Simulation summary

SrMgNiGa (R3m) by DFT-PBEsol -> lowest ω_opt(Γ) (< 0 if imaginary) 87.73 cm⁻¹, ρ_ab (phonon-limited, 300 K) 15.17 micro-ohm cm, phonon-limited resistivity along the c axis at room temperature 71.14 micro-ohm cm, λ 0.355, mean free path of electrons at room temperature 7.470 nm
A15 SnMo3 (Pm-3n) by DFT-PBEsol -> formation enthalpy 0.01 eV/atom
AlSe (P63/mmc) by a model fitted to full electron-phonon transport (PBEsol, on bands fitted to HSE06's, with spin-orbit coupling) -> optimised power factor S²σ for hole doping (directional mean, model calibrated on full matrix elements) 7.9 μW/(cm K²)
ScCaGe2 (Amm2) by DFT-r2SCAN -> mean Bader charge on calcium atoms 1.30 e, mean Bader charge on scandium atoms 1.47 e, mean Bader charge on germanium atoms -1.39 e
PtCu3 (I4/mmm), Li substituting for Cu (site 2 of 2), 1 in 24 by DFT-PBEsol -> substitutional energy -0.49 eV
GaCo2B (Amm2) by DFT-r2SCAN -> largest atom-resolved magnetic moment 1.26 μ_B, magnetization 0.00 T, absolute value of the spin polarization at E_F 0.00 %, ferromagnetic stabilization energy relative to the lowest competing magnetic order -13 meV per magnetic atom
Zn2ZrSb (I-4m2), (100) face, 7.9 Å film by vdW-DF3-opt2 -> average DOS within approximately ±0.2 eV of the Fermi level 0.590 states/eV per atom
Fe5Mo (F-43m) by DFT-r2SCAN -> Im ε_inter at ħω = 3 eV 22, Im ε_inter at ħω = 5 eV 8.9
CmZn3As3 (R-3) by DFT-r2SCAN -> absolute value of eQV_zz/h at the arsenic nucleus 29.9 MHz, highest As NQR frequency 15.5 MHz
Al4Mo2Zr (I4/mmm) by G0W0@HSE06 with spin-orbit coupling -> E_inv (G0W0, negative for inverted bands) -0.01 eV, G0W0 class margin 0.01 eV
BiCa2As2 (P4/mbm) by r2SCAN+rVV10 -> absolute value of eQV_zz/h at the bismuth nucleus 605 MHz, highest Bi NQR frequency 101 MHz, electric field gradient V_zz at As 18.5 ×10²¹ V/m², EFG asymmetry (As) 0.12, absolute value of eQV_zz/h at the arsenic nucleus 139 MHz, highest As NQR frequency 69.9 MHz
NbBaSbO6 (P-31c), interstitial oxygen, in the growth that favours it most by r2SCAN with HSE06 band edges -> defect formation energy at the valence band maximum (q = +1) 0.78 eV, defect formation energy at the valence band maximum (q = 0) 1.77 eV, defect formation energy at the valence band maximum (q = -1) 5.00 eV, defect formation energy at the valence band maximum (q = -2) 7.97 eV
vertical WSSe/ZrSSe heterostructure of monolayers by r2SCAN+rVV10 with HSE06 band edges (remark: this method failed a lab check: barrier for holes) -> valence band offset (ZrSSe relative to WSSe) -1.05 eV
2H-tungsten diselenide (P63/mmc), selenium-site phosphorus adjacent to selenium-site chlorine by DFT-HSE06 -> μ_spin(q = 0) 0 μ_B
BaAu2ZnGa (I-4m2) by DFT-r2SCAN -> average Bader volume per Ba atom 26.1 Å^3, average Bader volume per Au atom 27.9 Å^3, average Bader volume per Zn atom 15.9 Å^3, average Bader volume per Ga atom 17.4 Å^3
Mn2BaO4 (Pbcn) by DFT-HSE06 -> computed smallest valence-to-conduction band separation at the same k-point 4.09 eV, computed band gap including spin-orbit coupling 4.02 eV